Calculated properties

According to DFT (r2SCAN), tetragonal Ca2 Cu1 Pt3 Sn4 (space group P-4m2) has an average Bader volume of Ca of 15.0 Å^3, an average Bader volume of Pt of 28.3 Å^3, an average Bader volume of Cu of 17.5 Å^3 and an average Bader volume of Sn of 22.1 Å^3.
At the DFT (r2SCAN) level, hexagonal Al1 N2 V4 Zn1 (space group P-6m2) shows an average Bader volume of V of 10.4 Å^3, an average Bader volume of Zn of 16.6 Å^3, an average Bader volume of Al of 15.8 Å^3 and an average Bader volume of N of 9.5 Å^3.
At the DFT (r2SCAN) level, hexagonal As2 Co1 Sc6 (space group P-62m) shows an average Bader volume of Sc of 13.4 Å^3, an average Bader volume of Co of 33.4 Å^3 and an average Bader volume of As of 31.7 Å^3.
According to DFT (r2SCAN), tetragonal Ni9 Sn2 W1 (space group P4/mmm) has an average Bader volume of W of 13.5 Å^3, an average Bader volume of Ni of 11.5 Å^3 and an average Bader volume of Sn of 15.0 Å^3.
At the r2SCAN+U level, SnMo(PO4)2 (space group C2/m) shows an average Bader volume of Sn of 20.5 Å^3, an average Bader volume of Mo of 10.5 Å^3, an average Bader volume of P of 2.9 Å^3 and an average Bader volume of O of 15.2 Å^3.
At the DFT (r2SCAN) level, orthorhombic B6 Li1 Si1 (space group Cmce) shows an average Bader volume of Li of 3.2 Å^3, an average Bader volume of Si of 8.8 Å^3 and an average Bader volume of B of 9.7 Å^3.
According to DFT (r2SCAN), Pt2AuGe4 (space group R-3m) has an average Bader volume of Pt of 21.0 Å^3, an average Bader volume of Au of 22.6 Å^3 and an average Bader volume of Ge of 16.1 Å^3.
According to DFT (r2SCAN), LaAgIn6 (space group Cmmm) has an average Bader volume of La of 23.9 Å^3, an average Bader volume of Ag of 23.9 Å^3 and an average Bader volume of In of 26.5 Å^3.
According to DFT (r2SCAN), tetragonal Se4 Si1 Y5 (space group I4/m) has an average Bader volume of Y of 16.1 Å^3, an average Bader volume of Si of 34.3 Å^3 and an average Bader volume of Se of 31.9 Å^3.
According to DFT (r2SCAN), monoclinic F2 Fr1 Li1 (space group C2/c) has an average Bader volume of Fr of 37.5 Å^3, an average Bader volume of Li of 2.9 Å^3 and an average Bader volume of F of 17.3 Å^3.
According to DFT (r2SCAN), tetragonal Mg3 Pd4 Zr1 (space group P4/mmm) has an average Bader volume of Mg of 5.6 Å^3, an average Bader volume of Zr of 14.3 Å^3 and an average Bader volume of Pd of 25.0 Å^3.
According to DFT (r2SCAN), rhombohedral Ag1 Pt4 (space group R-3m) has an average Bader volume of Pt of 15.8 Å^3 and an average Bader volume of Ag of 14.6 Å^3.
According to DFT (r2SCAN), tetragonal Cu3 Ga4 Ge1 La2 (space group P-4m2) has an average Bader volume of La of 22.0 Å^3, an average Bader volume of Cu of 16.7 Å^3, an average Bader volume of Ga of 17.9 Å^3 and an average Bader volume of Ge of 21.0 Å^3.
According to DFT (r2SCAN), CaIr3Ge7 (space group R-3c) has an average Bader volume of Ca of 12.6 Å^3, an average Bader volume of Ir of 21.3 Å^3 and an average Bader volume of Ge of 15.6 Å^3.
According to DFT (r2SCAN), hexagonal B2 Ir3 Nd1 (space group P6/mmm) has an average Bader volume of Nd of 16.5 Å^3, an average Bader volume of Ir of 17.2 Å^3 and an average Bader volume of B of 7.1 Å^3.
At the r2SCAN+U level, Li4PbFeO6 (space group C2) shows an average Bader volume of Li of 3.1 Å^3, an average Bader volume of Pb of 13.3 Å^3, an average Bader volume of Fe of 6.9 Å^3 and an average Bader volume of O of 14.1 Å^3.